First-principles data

According to r²SCAN, the barium gold oxide BaAu$_2$O$_2$ (I4$_1$/amd, no. 141) has a modulus of elasticity in shear of 17 GPa and a tensile modulus of 47 GPa.